Compound; Space group; Method; Shortest distance between two atoms [Å]
AlGaSc₂N₄; No. 12; hybrid DFT (HSE06); 2.092